DFT results

Compound	Symmetry	Functional	Remark	Total magnetic moment [μB per formula unit]
cubic manganese protactinium bromide MnPa₆Br₁₅	Im3̄m, No. 229	r2SCAN+U+rVV10	-	6.00
tetragonal potassium scandium cobalt oxide KScCo₂O₆	P4/mmm, No. 123	GGA-PBEsol	another spin order may be lower	2.69
cubic manganese hafnium fluoride MnHfF₆	Fm3̄m, No. 225	r²SCAN	the magnetic order is undecided	5.00
rhombohedral zinc beryllium palladium telluride Zn₈Be₂₄PdTe₃₁	R3m, No. 160	r²SCAN	-	0.00